Compound; Space group; Method; Interband ε2 averaged over 800–2500 nm
orthorhombic As1 Cu1 La1 P1; Imm2; DFT (r2SCAN); 10
ZrRh6In5; Cmmm; DFT (r2SCAN); 25
orthorhombic Ru6 Si5 Zn1; Immm; DFT (r2SCAN); 7.2
hexagonal Nb1 Pd3; P6_3/mmc; DFT (r2SCAN); 26